Computed values

Q: What does r²SCAN give for AlC2F4Lu3 (space group Cm) (remark: doubtful: two programs disagree under PBEsol)?
A: The volume of the conventional unit cell is 265.1 Å³, the number of formula units Z is 2 and the volume per atom is 13.26 Å³.

Q: What does r²SCAN give for Co2GeSi (space group P21)?
A: The volume of the conventional unit cell is 90.00 Å³ and the number of atoms in the cell is 8.

Q: What does r²SCAN give for Cu3Na3P2S8 (space group P1)?
A: The volume of the conventional unit cell (Z = 1) is 322.2 Å³ and the volume per atom is 20.14 Å³.

Q: What does r2SCAN+U+rVV10 give for Co2H3O7Tc (space group P21/m)?
A: The volume of the conventional unit cell is 313.8 Å³ and the number of atoms in the cell is 26.

Q: What does r²SCAN give for Ca2Mg3Y (space group P4/mmm)?
A: The volume of the conventional unit cell (6 atoms) is 180.2 Å³ and the volume per atom is 30.04 Å³.

Q: What does r²SCAN give for BiRa8Sn3 (space group Pm-3m)?
A: The volume of the conventional unit cell is 648.0 Å³ and the number of atoms in the cell is 12.

Task: estimate the r²SCAN result for AsSc3Se2 (space group Immm).
Answer: volume of the conventional unit cell (Z = 2) 245.5 Å³

Task: estimate the PBEsol result for Ag2Gd (space group I4/mmm).
Answer: volume of the conventional unit cell (6 atoms) 126.1 Å³ and volume per atom 21.01 Å³